Computed values

Q: What does MACE-MPA-0 (machine-learned potential) give for HfCoCu4 (F-43m)?
A: The bulk modulus is 155 GPa.

Task: estimate the rVV10 result for Na2ScO6Cl (R-3).
Answer: bulk modulus 122 GPa

Task: estimate the PET-OMat-S (machine-learned potential) result for KMgSbBr5Cl (P1).
Answer: bulk modulus 13 GPa

Task: estimate the r2SCAN result for Ru3AlSi2 (P4/mmm).
Answer: bulk modulus 259 GPa